First-principles data

compound; symmetry; system; functional; remark; intrinsic resistivity at 300 K [μΩ-cm]; measured
tetragonal LaRh2Sn2; P4/nmm; -; r²SCAN; -; 42.0; -
TaNiSi; P-62m; -; r²SCAN; -; 121.8; -
rhombohedral GaNTi6; R-3; -; GGA-PBEsol; -; 97.1; -
CaF2-type NiSi2; -; biaxial ε_∥ = +3.6%, (111) plane; r²SCAN; -; 12.4; unstrained NiSi2 (Fm-3m): resistivity = 50 μΩ cm (approximate)
orthorhombic NdNiSn; Pnma; -; r²SCAN; -; 78.0; -
tetragonal Al3Ru4Zr; P4/mmm; -; r²SCAN; -; 15.0; -
tetragonal GaMoNi2; P4/mmm; constrained to the MoNi2Al lattice; GGA-PBEsol; -; 17.8; -
rhombohedral C2NbSc; R-3m; constrained to the TiNbC2 lattice; GGA-PBEsol; -; 12.8; -
CaMoB4; P6/mmm; -; GGA-PBEsol; doubtful: two programs disagree under PBEsol; 13.9; -
ZnAu; R-3m; 4 + 4 superlattice; GGA-PBEsol; -; 7.9; ZnAu (Pm-3m): resistivity = 7.9 μΩ cm (298 K)
rhombohedral P3Sn4; R-3m; -; PBEsol with spin–orbit coupling; -; 19.0; -
hexagonal AlC2SZr4; P-6m2; -; r²SCAN; -; 27.0; -
face-centered cubic Co; -; -; GGA-PBEsol; -; 2.1; resistivity = 4.7 μΩ cm (A1, 273 K)
trigonal Pt2SrZn2Zr; P-3m1; -; r²SCAN; -; 37.3; -
HfGeTe; P4/nmm; -; r²SCAN; -; 16.0; -
hexagonal N2TaZr; P-62m; constrained to the TaNbN2 lattice; GGA-PBEsol; -; 16.9; -
ZrAuZn2; Fm-3m; -; GGA-PBEsol; doubtful: two programs disagree under PBEsol; 51.2; -
D022 Ni3V; -; -; GGA-PBEsol; -; 13.9; -
orthorhombic NbSnTi2; Ama2; constrained to the Ti2VSn lattice; GGA-PBEsol; doubtful; 128.5; -
tetragonal As2BaZr2; I4/mmm; -; r²SCAN; -; 50.1; -
rhombohedral Ga2NP; R3m; uniaxial strain ∥ [1-100]: -1%; GGA-PBEsol; doubtful; 48.7; -
Hf5Ge3; P63/mcm; -; r²SCAN; -; 37.0; resistivity = 127.7 μΩ cm
Sr2Au; Fm-3m; -; GGA-PBEsol; -; 54.5; -
Ta3In; P4/mmm; +2.4% uniaxial strain along [001]; GGA-PBEsol; -; 26.1; -